Ni$_{2}$Ge in P$\bar{1}$, #2 by r2SCAN meta-GGA => calculated energy band gap 0.0 eV
Mo$_{2}$O$_{11}$P$_{2}$ in Pnma, #62, H at an interstitial site by HSE06 hybrid DFT => (+1/0) defect level above the top of the valence band 3.05 eV, (+1/0) defect level below the bottom of the conduction band 1.17 eV
Sn$_{3}$La$_{8}$Sb$_{3}$ in C2, #5 by r2SCAN+rVV10 => minimum La–Sn interatomic distance 3.22 Å, minimum La–Sb interatomic distance 3.23 Å
Ga$_{3}$RhBa$_{4}$ in Pmm2, #25 by r2SCAN meta-GGA => ε″ (interband, 0.5 eV) 42, ε″ (interband, 0.75 eV) 28, ε″ (interband, 1 eV) 20, ε″ (interband, 1.25 eV) 19, ε″ (interband, 1.5 eV) 14, ε″ (interband, 2 eV) 15